Calculated properties

Ca5Ag2Bi (space group I4/mcm) / DFT (r2SCAN) / convex hull distance ΔE_hull: 25 meV/atom / atomisation energy per atom: 2.80 eV/atom / Fermi-level density of states: 0.50 per eV per atom / unenhanced Sommerfeld coefficient γ: 9.36 mJ/(mol K²) / ρ: 4.26 g/cm3 / formation energy with SOC: -0.484 eV/atom
Nb6MnGa (space group Pm-3, no. 200) / DFT (r2SCAN) / convex hull distance ΔE_hull: 0.0 meV/atom / atomisation energy per atom: 5.73 eV/atom / Fermi-level density of states: 0.62 per eV per atom / unenhanced Sommerfeld coefficient γ: 11.68 mJ/(mol K²) / ρ: 8.25 g/cm3
MoNbSe2Te2 (space group P3m1, no. 156) / PBEsol+DMFT / electronic specific heat coefficient: 11.256 mJ/(mol K²)
Au8In3Sn (space group Cm, no. 8) / DFT (r2SCAN) / convex hull distance ΔE_hull: 42 meV/atom / atomisation energy per atom: 3.28 eV/atom / Fermi-level density of states: 0.34 per eV per atom / unenhanced Sommerfeld coefficient γ: 9.6 mJ/(mol K²) / ρ: 13.07 g/cm3 / formation energy with SOC: -0.126 eV/atom
TaS4I (space group C2/c, no. 15) / r²SCAN+rVV10 / convex hull distance ΔE_hull: 32 meV/atom / atomisation energy per atom: 4.29 eV/atom / Fermi-level density of states: 0.08 per eV per atom / unenhanced Sommerfeld coefficient γ: 1.14 mJ/(mol K²) / ρ: 4.70 g/cm3 / formation energy with SOC: -0.606 eV/atom
YAgSn (space group P6_3mc, no. 186) / DFT (r2SCAN) / convex hull distance ΔE_hull: 0.0 meV/atom / atomisation energy per atom: 4.08 eV/atom / Fermi-level density of states: 0.13 per eV per atom / unenhanced Sommerfeld coefficient γ: 0.87 mJ/(mol K²) / ρ: 7.34 g/cm3 / formation energy with SOC: -0.668 eV/atom
luberoite (Pt5Se4) / DFT (r2SCAN) / convex hull distance ΔE_hull: 0.0 meV/atom / atomisation energy per atom: 4.65 eV/atom / Fermi-level density of states: 0.31 per eV per atom / unenhanced Sommerfeld coefficient γ: 6.66 mJ/(mol K²) / ρ: 12.69 g/cm3 / formation energy with SOC: -0.349 eV/atom [lab value: density 12.79 g/cm³ (luberoite, measured specific gravity, synthetic), formation enthalpy -58 kcal/mol, or -0.279 eV/atom (298 K)]
Y2PtSn4 (space group Amm2, no. 38) / DFT (r2SCAN) / convex hull distance ΔE_hull: 101 meV/atom / atomisation energy per atom: 4.53 eV/atom / Fermi-level density of states: 0.29 per eV per atom / unenhanced Sommerfeld coefficient γ: 4.76 mJ/(mol K²) / ρ: 8.02 g/cm3 / formation energy with SOC: -0.672 eV/atom